Simulation summary

MACE-MPA-0 (machine-learned potential) predicts that CdMg₂Se₄Zn (R3̄m) has a unit cell volume (hexagonal axes) of 508.7 Å³ and a number of formula units Z of 3.